DFT results

We ran HSE on BaSnO2 (Pmmn) and found that its conventional cell volume is 197.6 Å³ and its number of formula units Z is 2.

When kesterite Cu2ZnGeTe4 is calculated with PET-MAD-S 1.6 (machine-learned potential), the conventional cell volume (Z = 2) is 436.3 Å³ and the volume per atom is 27.27 Å³.

We ran r²SCAN on Hf3W2MoB4 (Amm2) and found that its conventional cell volume (20 atoms) is 255.0 Å³.

We ran r²SCAN on BaGd2O4 (Cmcm) and found that its conventional cell volume is 459.5 Å³ and its number of formula units Z is 4.

When Na3VB6O13 (P2_12_12_1) is calculated with optB88-vdW, the conventional cell volume (92 atoms) is 976.1 Å³.

When Ga6Te2Se3S (P3m1) is calculated with HSE06+D3(BJ), the conventional cell volume (12 atoms) is 296.2 Å³.

When Ca4Zn3 (Fmmm) is calculated with MACE-MPA-0 (machine-learned potential), the conventional cell volume is 785.6 Å³ and the number of atoms in the cell is 28.

When W2IrB6 (R-3m) is calculated with r²SCAN, the conventional cell volume (hexagonal axes) is 254.6 Å³ and the number of formula units Z is 3.

When Hg5Ga2Ge2Se11 (P1) is calculated with r²SCAN, the conventional cell volume is 558.4 Å³ and the number of formula units Z is 1.

When BiInSe3 (P2_1/m) is calculated with LDA, the conventional cell volume is 271.5 Å³, the number of atoms in the cell is 10 and the volume per atom is 27.15 Å³.

We ran r2SCAN+U+rVV10 on Tl4CrBr7 (C2/m) and found that its conventional cell volume (Z = 2) is 756.2 Å³.

We ran r²SCAN on V3CoNi2 (P4/mmm) and found that its conventional cell volume (Z = 1) is 69.14 Å³.

When MgSO4 (Cmcm) is calculated with r²SCAN, the conventional cell volume (Z = 4) is 263.0 Å³ and the volume per atom is 10.96 Å³.

We ran GGA-PBE on BaSrF4 (Imma) and found that its conventional cell volume is 894.4 Å³, its number of formula units Z is 8 and its volume per atom is 18.63 Å³.

We ran LDA on MnAu2In (Pmmm) and found that its conventional cell volume is 66.52 Å³ and its number of formula units Z is 1.

We ran GGA-PBEsol on Cd3Zn3S2Se4 (P3m1) and found that its conventional cell volume is 289.7 Å³ and its number of formula units Z is 1.

We ran PET-OMat-S (machine-learned potential) on wurtzite gallium(III) nitride (P6_3mc) and found that its conventional cell volume (4 atoms) is 47.02 Å³ and its volume per atom is 11.75 Å³.

We ran rev-vdW-DF2 on ordered Sn0.25Ge0.75Se0.5Te0.5 (Pm) and found that its conventional cell volume is 215.5 Å³, its number of atoms in the cell is 8 and its volume per atom is 26.93 Å³.

We ran r2SCAN+U on CsCoI3 (Pm-3m) and found that its conventional cell volume (5 atoms) is 187.5 Å³.

We ran HSE on Sc2PbHfO6 (R3) and found that its conventional cell volume (hexagonal axes) is 390.1 Å³ and its number of atoms in the cell is 30.

When InGa3As4 (P-43m) is calculated with r2SCAN+rVV10, the conventional cell volume is 190.8 Å³ and the number of formula units Z is 1.

We ran r2SCAN+rVV10 on Na2SnSe2 (P-3m1) and found that its conventional cell volume (5 atoms) is 130.9 Å³.

We ran r2SCAN+rVV10 on CsLi2Cl3 (I4/mmm) and found that its conventional cell volume is 282.0 Å³ and its number of formula units Z is 2.

When HgSe2S4 (C2) is calculated with r²SCAN, the conventional cell volume is 752.9 Å³ and the number of formula units Z is 4.

When ZnWO4 (I41/a) is calculated with MACE-MPA-0 (machine-learned potential), the conventional cell volume (24 atoms) is 284.4 Å³.

We ran PET-MAD-S 1.6 (machine-learned potential) on CGe7 (P3m1) and found that its conventional cell volume (8 atoms) is 160.6 Å³ and its volume per atom is 20.07 Å³.

We ran GGA-PBEsol on ordered Hf0.5Zr1.5CN (C2/m) and found that its conventional cell volume is 194.6 Å³, its number of atoms in the cell is 16 and its volume per atom is 12.16 Å³.

We ran r²SCAN on CaIn2Ga2 (P-3m1) and found that its conventional cell volume (Z = 1) is 126.8 Å³.

When calcium tetraboride (CaB4) (Pnma) is calculated with r²SCAN, the conventional cell volume (20 atoms) is 196.8 Å³ and the volume per atom is 9.840 Å³.

We ran r²SCAN on LiLu(CN2)2 (C2/m) and found that its conventional cell volume is 197.1 Å³, its number of atoms in the cell is 16 and its volume per atom is 12.32 Å³.

When MnPd2 (Fmmm) is calculated with r²SCAN, the conventional cell volume is 177.9 Å³, the number of formula units Z is 4 and the volume per atom is 14.82 Å³.

We ran r2SCAN+rVV10 on (H3O)BF4 (R3) and found that its conventional cell volume (hexagonal axes, 27 atoms) is 298.1 Å³.